Simulation summary

r2SCAN+rVV10 gives Ag<sub>2</sub>HgGeTe<sub>4</sub> in #121 a cell volume of 506.2 Å³ and a number of formula units Z of 2.
r2SCAN predicts that CaPb2WO6 in Pa-3 has a volume of the unit cell of 596.0 Å³ and a number of formula units Z of 4.
r2SCAN+rVV10 predicts that Ag<sub>6</sub>Mg<sub>7</sub>Al<sub>4</sub>Se<sub>16</sub> in #217 has a cell volume of 1627 Å³, a number of formula units Z of 2 and a volume per atom of 24.65 Å³.
r2SCAN predicts that Y<sub>2</sub>Mg<sub>2</sub>Ru in #139 has a volume of the unit cell (10 atoms) of 238.5 Å³.
r2SCAN+U predicts that molybdenum triiodide in #193 has a conventional cell volume (Z = 2) of 328.9 Å³.
SevenNet-l3i5 (machine-learned potential) gives La<sub>2</sub>CCl in #166 a conventional cell volume (hexagonal axes, Z = 3) of 284.2 Å³.
r2SCAN predicts that KCuMnF6 in P2/m has a volume of the unit cell of 250.4 Å³ and a number of atoms in the cell of 18.
PBE gives BaTiAu<sub>4</sub>Al<sub>4</sub> in #99 a unit cell volume of 206.5 Å³ and a number of atoms in the cell of 10.